Calculated properties

Crystal  Space group  Method  μ_h (AMSET, 600 K) [cm² V⁻¹ s⁻¹]  AMSET-predicted Seebeck coefficient α at n_h = 10¹⁹ cm⁻³ and T = 600 K [μV/K]  AMSET hole mobility along the second-best axis at 600 K [cm² V⁻¹ s⁻¹]  Inverse hole lifetime due to polar phonons in the impurity-free crystal at 600 K [per ps]  Relative contribution of polar optical phonons to hole scattering in the pure crystal at 600 K [%]  σ (p = 10¹⁹ cm⁻³, 600 K, AMSET) [S/cm]
Cd2Sn2SbP3  C2  AMSET without the carriers' screening of phonons (r2SCAN's bands fitted to HSE06's, with spin-orbit coupling)  81  370  75  38.0  89  91